r²SCAN+rVV10 run on YOF(01-12) [R-3m] with a Ni₂Si(100) [Pnma] overlayer finished: shortest interatomic distance across the interface = 1.90 Å, interfacial dipole shift = 1.19 eV
r²SCAN+rVV10 run on GaP(111)B [F-43m] with a Ti₅Si₃(0001) [P6₃/mcm] overlayer finished: shortest interatomic distance across the interface = 2.39 Å, interfacial dipole shift = -2.52 eV
r²SCAN+rVV10 run on IrAs₃(100) [Im-3] with a LaMg₃(100) [Fm-3m] overlayer finished: shortest interatomic distance across the interface = 2.63 Å, interfacial dipole shift = -1.90 eV
r²SCAN+rVV10 run on Y₃Al₅O₁₂(110) [Ia-3d] with a PtCoO₂(01-12) [R-3m] overlayer finished: shortest interatomic distance across the interface = 1.88 Å
r²SCAN+rVV10 run on I-42d ZnSnP2(101) on I-42d CuInSe2(101), fit 2 finished: shortest interatomic distance across the interface = 2.18 Å
r²SCAN+rVV10 run on LaScO₃(111) [Pnma] with a CaPtO₃(010) [Cmcm] overlayer finished: shortest interatomic distance across the interface = 2.18 Å, interfacial dipole shift = -1.58 eV
r²SCAN+rVV10 run on ZnSiN₂(010) [Pna2₁] with a Hf₂Si(101) [I4/mcm] overlayer finished: shortest interatomic distance across the interface = 2.08 Å, interfacial dipole shift = -1.23 eV
r²SCAN+rVV10 run on Al₂O₃(0001) [R-3c] with a ThTe(111) [Pm-3m] overlayer finished: shortest interatomic distance across the interface = 2.40 Å
r²SCAN+rVV10 run on R-3m CuRhO2(10-14) on Pm-3m LaAlO3(110) finished: shortest interatomic distance across the interface = 1.80 Å
r²SCAN+rVV10 run on Sr₃Ti₂O₇(001) [I4/mmm] with a TaN(11-20) [P-62m] overlayer finished: shortest interatomic distance across the interface = 2.75 Å
r²SCAN+rVV10 run on Nb₂O₅(001) [C2/c] with a ThN(111) [Fm-3m] overlayer finished: shortest interatomic distance across the interface = 2.26 Å, interfacial dipole shift = -1.39 eV
r²SCAN+rVV10 run on Cu₂CdSiTe₄(001) [I-42m] with a CoPt(001) [P4/mmm] overlayer finished: shortest interatomic distance across the interface = 2.49 Å, interfacial dipole shift = -0.11 eV
r²SCAN+rVV10 run on Bi₁₂SiO₂₀(110) [I23] with an Au(110) [Fm-3m] overlayer finished: shortest interatomic distance across the interface = 2.28 Å, interfacial dipole shift = 1.24 eV
r²SCAN+rVV10 run on P63/mmc Ta2AlC(0001) on P63/mmc MoS2(0001) finished: shortest interatomic distance across the interface = 2.48 Å, interfacial dipole shift = 0.0833 eV
r²SCAN+rVV10 run on MgTe₂O₅(001) [Pbcn] with a Ti₃AlC(110) [Pm-3m] overlayer finished: shortest interatomic distance across the interface = 1.85 Å, interfacial dipole shift = 0.27 eV
r²SCAN+rVV10 run on I41md TaP(001) on Pna21 MgGeN2(100) finished: shortest interatomic distance across the interface = 1.98 Å, interfacial dipole shift = 0.90 eV
r²SCAN+rVV10 run on I4/mcm Ta2Ni(110) on Aea2 Si2CN4(100) finished: shortest interatomic distance across the interface = 2.06 Å, interfacial dipole shift = -1.07 eV
r²SCAN+rVV10 run on CaCd₂As₂(0001) [P-3m1] with a SiO₂(110) [I-42d] overlayer finished: shortest interatomic distance across the interface = 2.15 Å
r²SCAN+rVV10 run on Bi₄Si₃O₁₂(110) [I-43d] with a TiSi(110) [Pnma] overlayer finished: shortest interatomic distance across the interface = 1.91 Å, interfacial dipole shift = 0.511 eV
r²SCAN+rVV10 run on NdScO₃(001) [Pnma] with an Au(110) [Fm-3m] overlayer finished: shortest interatomic distance across the interface = 2.15 Å, interfacial dipole shift = 0.784 eV
r²SCAN+rVV10 run on HfZrO₄(110) [P-1] [baddeleyite (110)] with a CoSn₂(110) [I4/mcm] overlayer finished: shortest interatomic distance across the interface = 1.95 Å, interfacial dipole shift = 1.12 eV
r²SCAN+rVV10 run on GeO₂(10-11) [P3₁21] with a Nb₃Pt(110) [Pm-3n] overlayer finished: shortest interatomic distance across the interface = 2.07 Å
r²SCAN+rVV10 run on Cu₂O(110) [Pn-3m] with a Ni₃Sn₄(001) [C2/m] overlayer finished: shortest interatomic distance across the interface = 2.04 Å
r²SCAN+rVV10 run on Rb₂HgO₂(001) [I4/mmm] with a MoTe₂(001) [P2₁/m] overlayer finished: shortest interatomic distance across the interface = 3.60 Å, interfacial dipole shift = 1.67 eV